Compound, Symmetry, Theory, E_above_hull [meV/atom], Cohesive energy [eV per atom], Density of states at the Fermi energy [per eV per atom], γ_band [mJ/(mol K²)], Crystal density [g cm⁻³], Formation enthalpy with spin-orbit coupling [eV per atom]
Al2PtNiLa, P4/nmm, DFT (r2SCAN), 59, 5.18, 0.71, 8.40, 7.97, -0.886